Calculated properties

crystal & space group & method & hole mass (along b) [m_e] & hole mass (at 15° from a) [m_e] & hole mass (at 15° from the normal to the ab plane) [m_e] \\
\hline
InAl$_2$Br$_8$ & C2/m & r2SCAN+rVV10 & 5.0 & 6.7 & 44 \\